DFT results

r2SCAN+rVV10 predicts that orthorhombic GaTeCl in Pnnm, orthorhombic has a net moment of 0.00 μB/formula unit.
DFT-r2SCAN gives orthorhombic CuSbSe in Pmn2₁, orthorhombic a net moment of 0.00 μB/formula unit.